Simulation summary

According to DFT (r2SCAN), V4WRu (space group P4/mmm) has a cell volume (Z = 1) of 81.66 Å³ and a volume per atom of 13.61 Å³.

At the DFT (r2SCAN) level, CuInO2 (space group Pna21) shows a cell volume of 227.4 Å³ and a number of formula units Z of 4.